Calculated properties

Crystal; Space group; Functional; Interlayer sliding barrier [meV/Å^2]; Interlayer sliding barrier (at the harder gap if there are two) [meV/Å^2]
orthorhombic MnSI; #59; r²SCAN+rVV10; 3.84; 3.84
tetragonal YMnB; #129; r²SCAN+rVV10; 22.36; 22.36
rhombohedral Er4C2O; #166; r²SCAN+D4; 6.44; 6.44